Simulation summary

A neutral Tl vacancy in TlAgMgCdSe4 (space group I-4) was studied in DFT (r2SCAN), where its change in total cell magnetization due to one vacancy equals 1 μB.